Calculated properties

1. thallous oxide in R-3m: r2SCAN+rVV10 unit cell volume (hexagonal axes, Z = 6) 407.0 Å³, volume per atom 22.61 Å³
2. In2Ta3S6 (indium tantalum sulfide) in P-62m: r2SCAN+rVV10 unit cell volume (Z = 1) 229.7 Å³
3. C2H2N6O4 in P21/c: SevenNet-0+D3(BJ) (machine-learned potential) (remark: doubtful: it relaxed to a cell whose proportions differ from the given one's by over 8%) unit cell volume (56 atoms) 659.7 Å³, volume per atom 11.78 Å³
4. tin(IV) sulfide in R-3m: r2SCAN+D3(BJ) unit cell volume (hexagonal axes) 620.5 Å³, number of formula units Z 9
5. KLiMn2O4 (potassium lithium manganese oxide) in Pmn21: r2SCAN+U+rVV10 unit cell volume (16 atoms) 178.2 Å³
6. Sn3GeSe8 in P-3m1: r2SCAN+rVV10 unit cell volume 306.0 Å³, number of atoms in the cell 12
7. PdBiSb (palladium bismuth antimonide) in P21/m: r2SCAN+rVV10 unit cell volume 149.8 Å³, number of formula units Z 2
8. C15 CaIr2 in Fd-3m: r²SCAN unit cell volume (24 atoms) 426.4 Å³